Computed values

When CeGaTe2 (P21/m) is calculated with r2SCAN+rVV10 shifted to the HSE06 gap, the calculated absorption onset energy minus bandgap is 0.07 eV, the photon energy at which the direct absorption coefficient reaches 10 μm⁻¹ is 2.10 eV and the maximum theoretical PV efficiency for a 0.5-micrometer-thick absorber (direct absorption only) is 27.7 %.
When AgRhF4 (P21/c) is calculated with r2SCAN + spin-orbit coupling (remark: The undoped crystal's own electrons and holes change the coefficient by 10 μV/K or more up to 10¹⁸ per cm³ at 600 K and up to 10¹⁹ at 900 K, and the second set's often at heavier doping and lower temperature too. Those values hang on the gap, and on giving electrons and holes the same relaxation time. r2SCAN usually makes a gap too narrow. HSE06 gives these bands a gap of 2.27 eV), the largest principal value of the undoped σ/τ tensor at 600 K is 0.0036 ×10¹⁸ per Ω m s, the largest principal value of the undoped σ/τ tensor at 900 K is 0.087 ×10¹⁸ per Ω m s, the relaxation-time-normalized conductivity at 600 K (undoped, second-highest principal value) is 0.0027 ×10¹⁸ per Ω m s, the relaxation-time-normalized conductivity at 900 K (undoped, second-highest principal value) is 0.070 ×10¹⁸ per Ω m s, the relaxation-time-normalized conductivity at 600 K (undoped, third-highest principal value) is 0.0019 ×10¹⁸ per Ω m s and the relaxation-time-normalized conductivity at 900 K (undoped, third-highest principal value) is 0.045 ×10¹⁸ per Ω m s.
We ran r2SCAN on KAgZrSeS2 (P21/m) and found that its m_h* along b is 0.35 mₑ, its hole mass along an axis tilted 2° from [101] is 1.2 mₑ and its hole mass along an axis tilted 7° from [10−1] is 13 mₑ.
We ran r2SCAN+U on Na2CuF4 (P21/c) and found that its density is 3.68 g/cc and its decomposition energy (negative if stable) is -18 meV per atom.
When CrMoAs4 (P-6m2) (1 + 1 superlattice) is calculated with MACE-MPA-0 (machine-learned potential) (remark: doubtful: it relaxed to a cell whose proportions differ from the given one's by over 8%), the polycrystalline shear modulus in the Voigt-Reuss-Hill approximation is 30.33 GPa, the Young's modulus (Voigt–Reuss–Hill average) is 82.00 GPa, the maximum phonon frequency at Γ (simulation cell) is 232.7 cm-1, the polycrystalline Poisson's ratio ν (Hill average) is 0.352, the polycrystalline longitudinal sound velocity is 4.346 km/s and the transverse wave speed c_T in a polycrystalline solid is 2.078 km/s.
We ran PBEsol on CdB2GeO6 (R-3) and found that its total (electronic + ionic) dielectric constant is 9.7.
We ran HSE06 on Ti(H2PO4)(PO4) (P21/c) and found that its calculated E_gap is 4.62 eV.
We ran r2SCAN on CaZn7O8 (P3m1) and found that its hole effective mass in the ab plane is 2.4 mₑ and its c-axis hole effective mass is 3.1 mₑ.
We ran r2SCAN on KBe2AsH2 (Cmcm) and found that its K-site V_zz is 0.48 ×10²¹ V/m², its (V_xx − V_yy)/V_zz at the K site is 0.53, its magnitude of e²qQ/h at the K site is 0.703 MHz, its max. NQR freq. (K) is 0.367 MHz, its Be-site V_zz is -0.196 ×10²¹ V/m² and its (V_xx − V_yy)/V_zz at the Be site is 0.28.
When Cu5Ga (R32) is calculated with r2SCAN, the hyperbolic bandwidth is 0.00 eV and the avg. Im ε_inter for λ from 800 to 2500 nm is 29.
We ran r2SCAN on SrMg2Ag (Cmcm) and found that its volume-normalized absorption cross section of a small nanosphere in water (400–700 nm) is 18 μm²/μm³ and its volume-normalized absorption cross section of a small nanosphere in water (700–1350 nm) is 5.9 μm²/μm³.
We ran HSE06 on TiWCu (I4mm) and found that its calculated E_gap is 0.00 eV.
We ran r2SCAN on MgZn2BeO4 (I-42m) and found that its energy above hull (E_hull) is 76 meV per atom, its cohesive energy E_c is 4.71 eV per atom and its density is 4.58 g/cc.
When Ru4PtNi (Cm) (Cm order with 38% unlike pairs) is calculated with HSE06, the calculated E_gap is 0.00 eV.
We ran r2SCAN+rVV10 with HSE06 band edges on the monoclinic HgCdO2 (11-1)/trigonal La2O3 (0001) interface and found that its valence band offset E_v(HgCdO2) − E_v(La2O3) is 0.16 eV and its conduction band offset E_c(HgCdO2) − E_c(La2O3) is -3.27 eV.
We ran HSE06 on AuNi7 (Fm-3m) (remark: doubtful) and found that its atomic volume is 12.3 Å3/atom.
When CaNiPt (Imma) is calculated with r2SCAN, the PDOS(E_F) of calcium 3d orbitals per eV per atom of Ca is 0.25, the PDOS(E_F) of nickel 3d orbitals per eV per atom of Ni is 1.31 and the PDOS(E_F) of platinum 5d orbitals per eV per atom of Pt is 0.54.
When NiRhF6 (R-3) (+2.4% biaxial strain in the (0001) plane) is calculated with r2SCAN, the lowest zone-center optical phonon frequency (negative if imaginary) is 140.6 cm-1.
We ran r2SCAN+U on Ba3Co10O17 (R-3m) and found that its energy above hull (E_hull) is 43 meV per atom and its density is 6.34 g/cc.
We ran r2SCAN on Zn3ScGaO6 (R3m) and found that its energy above hull (E_hull) is 24 meV per atom, its cohesive energy E_c is 4.81 eV per atom and its density is 5.35 g/cc.
We ran HSE06 on a substitutional fluorine impurity at the selenium site in Mg2Cd2Te3Se (C2) and found that its E(1-/1+) - E_VBM is 1.76 eV and its E_CBM - E(1-/1+) is 0.56 eV.
We ran r2SCAN+rVV10 on Y2O3–La2O3–Al2O3 glass (86 mol% Y2O3, 8 mol% La2O3, 6 mol% Al2O3) (remark: a learned potential made the glass; this method failed its lab check; its conductivities tend to be low) and found that its Allen–Feldman thermal conductivity κ_AF at room temperature is 0.896 W/mK and its thermal diffusivity κ/(ρc) at room temperature is 0.390 mm²/s.
When Hg5Se3Te2 (Imm2) is calculated with M08-SO, the calculated minimum direct band gap is 0.740 eV.
When a (110)-oriented surface of Cd7ZnTe8 (F-43m) (top layer Te, then Cd4Te2, from the bulk band edges) is calculated with r2SCAN+rVV10, the surface ionization potential is 5.49 eV.
When La6Ge2Te3S (C2/m) is calculated with r2SCAN+rVV10, the free-carrier plasma frequency is 3.05 eV, the square root of the mean-square Fermi velocity is 5.45 ×10⁵ m/s, the resistivity–mean free path product (ρλ) is 29.9 ×10⁻¹⁶ Ω m², the ħω_p,min is 2.66 eV, the max. plasma freq. is 3.25 eV and the figure of merit ρλ along the optimal transport axis is 26.2 ×10⁻¹⁶ Ω m².
When Cs2PoBrCl5 (I4mm) (+3% biaxial strain in the (100) plane, other dimensions held) is calculated with r2SCAN, the average nearest-neighbor distance is 2.901 angstrom, the minimum first-shell coordination distance d_min of Cl is 2.617 angstrom and the longest Cl bond length in the first coordination shell is 2.621 angstrom.
We ran r2SCAN+rVV10 on fluorite-type NiSi2 (111) on top of cubic Xe (111) (remark: this method failed a lab check: work of separation) and found that its ideal work of separation (W_sep) is 0.18 J m⁻².
We ran r2SCAN on GaF3 (Fd-3m) and found that its stiffness coefficient c11 is 119 GPa, its stiffness coefficient c12 is 45.7 GPa and its stiffness coefficient c44 is 52.5 GPa.
We ran r2SCAN+U on AgNi2AsO6 (R3) and found that its atomic volume is 10.3 Å3/atom.
We ran LDA on PbGe3C2 (P3m1) (at 5 GPa) and found that its lowest zone-center optical phonon frequency (negative if imaginary) is 61.27 cm-1.
When C18H12FeN5O3 (P21) is calculated with r2SCAN+rVV10, the energy above hull (E_hull) is 259 meV per atom, the cohesive energy E_c is 5.34 eV per atom and the density is 1.75 g/cc.
When LiCuAl2S4 (I-4) is calculated with PET-MAD-S 1.6 (machine-learned potential), the atomic volume is 19.0 Å3/atom.